First-principles data

r²SCAN predicts that Ca6 Ga2 Ge1 (Immm) has a formation energy of -0.42 eV/atom.

MACE-MPA-0 (machine-learned potential) predicts that CoNi2 (C2/c) has a formation energy of 0.00 eV/atom.

r²SCAN gives Ca3 Ni13 Sr1 (R3m) a formation energy of 0.00 eV/atom.

r²SCAN gives Cu1 P3 W2 (C2/m) a formation energy of -0.29 eV/atom.